Calculated properties

CuInSn4 in C2/c, monoclinic by DFT (r2SCAN) -> free-carrier plasma frequency 5.73 eV, Fermi velocity v_F (rms) 8.68 ×10⁵ m/s, bulk resistivity × electron mean free path 14.0 ×10⁻¹⁶ Ω m², minimum plasma frequency 5.14 eV, ω_p,max 6.51 eV, figure of merit ρλ along the optimal transport axis 11.3 ×10⁻¹⁶ Ω m²
ScMgRhAu in F-43m, cubic by DFT (r2SCAN) -> free-carrier plasma frequency 6.72 eV, Fermi velocity v_F (rms) 7.25 ×10⁵ m/s, bulk resistivity × electron mean free path 8.30 ×10⁻¹⁶ Ω m²
Ni3Pt2Al4 in C2/m, monoclinic by DFT (r2SCAN) -> free-carrier plasma frequency 5.36 eV, Fermi velocity v_F (rms) 6.78 ×10⁵ m/s, bulk resistivity × electron mean free path 12.2 ×10⁻¹⁶ Ω m², minimum plasma frequency 4.54 eV, ω_p,max 6.55 eV, figure of merit ρλ along the optimal transport axis 8.63 ×10⁻¹⁶ Ω m²
Hf3Zn2Al3 in Cmcm by DFT (r2SCAN) -> free-carrier plasma frequency 2.86 eV, Fermi velocity v_F (rms) 3.93 ×10⁵ m/s, bulk resistivity × electron mean free path 24.9 ×10⁻¹⁶ Ω m², minimum plasma frequency 2.67 eV, ω_p,max 3.17 eV, figure of merit ρλ along the optimal transport axis 21.9 ×10⁻¹⁶ Ω m²
TiPd12Au3 in P4/mmm by DFT (r2SCAN) -> free-carrier plasma frequency 4.20 eV, Fermi velocity v_F (rms) 3.31 ×10⁵ m/s, bulk resistivity × electron mean free path 11.6 ×10⁻¹⁶ Ω m², minimum plasma frequency 3.75 eV, ω_p,max 4.41 eV, figure of merit ρλ along the optimal transport axis 10.8 ×10⁻¹⁶ Ω m²
Sc2Co2Si2C in C2/m, monoclinic by DFT (r2SCAN) -> free-carrier plasma frequency 3.10 eV, Fermi velocity v_F (rms) 2.98 ×10⁵ m/s, bulk resistivity × electron mean free path 16.3 ×10⁻¹⁶ Ω m², minimum plasma frequency 2.42 eV, ω_p,max 3.63 eV, figure of merit ρλ along the optimal transport axis 11.9 ×10⁻¹⁶ Ω m²
Lu2Cu2In in P4/mbm by DFT (r2SCAN) -> free-carrier plasma frequency 4.50 eV, Fermi velocity v_F (rms) 4.72 ×10⁵ m/s, bulk resistivity × electron mean free path 12.4 ×10⁻¹⁶ Ω m², minimum plasma frequency 3.68 eV, ω_p,max 5.81 eV, figure of merit ρλ along the optimal transport axis 7.83 ×10⁻¹⁶ Ω m²
LaNi4P3 in P4/mmm, tetragonal by DFT (r2SCAN) -> free-carrier plasma frequency 4.33 eV, Fermi velocity v_F (rms) 3.67 ×10⁵ m/s, bulk resistivity × electron mean free path 10.2 ×10⁻¹⁶ Ω m², minimum plasma frequency 3.39 eV, ω_p,max 4.73 eV, figure of merit ρλ along the optimal transport axis 8.64 ×10⁻¹⁶ Ω m²
Fe3Cu in Cmmm, orthorhombic by DFT (r2SCAN) -> free-carrier plasma frequency 6.47 eV, Fermi velocity v_F (rms) 6.42 ×10⁵ m/s, bulk resistivity × electron mean free path 9.29 ×10⁻¹⁶ Ω m², minimum plasma frequency 5.77 eV, ω_p,max 6.93 eV, figure of merit ρλ along the optimal transport axis 7.19 ×10⁻¹⁶ Ω m²
Ni8AlGe2 in C2/m, monoclinic by DFT (r2SCAN) -> free-carrier plasma frequency 4.09 eV, Fermi velocity v_F (rms) 3.15 ×10⁵ m/s, bulk resistivity × electron mean free path 10.2 ×10⁻¹⁶ Ω m², minimum plasma frequency 3.82 eV, ω_p,max 4.33 eV, figure of merit ρλ along the optimal transport axis 9.20 ×10⁻¹⁶ Ω m²
NiPdCuAl in F-43m by DFT (r2SCAN) -> free-carrier plasma frequency 6.66 eV, Fermi velocity v_F (rms) 6.50 ×10⁵ m/s, bulk resistivity × electron mean free path 7.69 ×10⁻¹⁶ Ω m²
SrRh6Ga12 in R-3m, rhombohedral by DFT (r2SCAN) -> free-carrier plasma frequency 3.27 eV, Fermi velocity v_F (rms) 5.04 ×10⁵ m/s, bulk resistivity × electron mean free path 25.7 ×10⁻¹⁶ Ω m², minimum plasma frequency 3.03 eV, ω_p,max 3.39 eV, figure of merit ρλ along the optimal transport axis 24.6 ×10⁻¹⁶ Ω m²